Simulation summary

Q: What does PET-OMAD-S (machine-learned potential) give for TiTaGe (space group P4/nmm)?
A: The conventional cell volume (Z = 2) is 95.10 Å³ and the volume per atom is 15.85 Å³.